r2SCAN meta-GGA run on ZnB2GeO6 (R-3) finished: conventional cell volume (hexagonal axes) = 262.1 Å³, number of formula units Z = 3, volume per atom = 8.736 Å³
DFT-LDA run on stannous selenide (P21/m) finished: conventional cell volume = 101.0 Å³, number of formula units Z = 2
r2SCAN meta-GGA run on Ba27O26(O2) (I4/mmm) finished: conventional cell volume (110 atoms) = 2318 Å³
r2SCAN meta-GGA run on Rb3GaF6 (P-1) finished: conventional cell volume (Z = 1) = 180.8 Å³
r2SCAN meta-GGA run on Nb2W (C2/m) finished: conventional cell volume = 103.2 Å³, number of atoms in the cell = 6
EAM (force field) run on Ni3Fe (P63/mmc) finished: conventional cell volume = 83.39 Å³, number of atoms in the cell = 8
r2SCAN+rVV10 run on K2SnHBr5 (Cmc21) finished: conventional cell volume = 1077 Å³, number of formula units Z = 4, volume per atom = 29.92 Å³
r2SCAN+U run on β-CrPO4 (Cmcm) finished: conventional cell volume (24 atoms) = 247.7 Å³